Simulation summary

We ran r²SCAN on the (111) cubic YMgCu₄ surface in F-43m (terminated by a half-occupied layer of Mg, with Cu beneath and, on the other side, terminated by a half-occupied layer of Mg, with 3 Cu beneath) and found that its mean E_surf is 1.48 J m⁻² and its average isotropic surface stress (positive = tensile) is 1.3 N/m. We ran HSE on AlSiSbN4 in R3 and found that its effective mass of electrons is 0.40 mₑ. We ran r2SCAN+rVV10 on monoclinic Ag₂CdSiSe₃S in Cm and found that its magnetization M is 0.00 μ_B/atom. When a disordered solid solution of Pd₁.₅Fe₀.₅MnAl in I4/mmm is calculated with r²SCAN, the V/N is 14.1 Å3/atom. We ran r2SCAN and HSE06 on triclinic BaCu(SO₄)₂ in P-1 and found that its ε_s is 7.8. We ran HSE06+BSE on CO2-III in Cmce (+1.2% uniaxial strain along [100]) and found that its E_b^exc of the direct-exciton ground state is 4.890 eV and its BSE refractive index at 589 nm is 1.501. When unstrained CO2 (cubic) is measured, the refractive index is 1.4 (at 589 nm, solid CO2). When F-43m InAs(110) on Pm-3m CsPbF3(110) is calculated with r2SCAN+rVV10, the work of separation W_sep is 0.56 J m⁻², the shortest interfacial contact distance is 2.16 angstrom and the interfacial dipole is 1.35 eV. We ran GGA-PBEsol on monoclinic gallium diiodide in C2 and found that its formation energy is -0.61 eV/atom.